DFT results

[r²SCAN] Fe3GaAl [R-3m]: net magnetization = 1.29 μB/atom
[r²SCAN+rVV10] rhombohedral AgCl6EuK2 [No. 166]: net magnetization = 0.60 μB/atom
[revPBE+D3] Magnéli phase V5O9 [P-1]: net magnetization = 0.50 μB/atom
[r²SCAN] monoclinic As5La [No. 11]: net magnetization = 0.00 μB/atom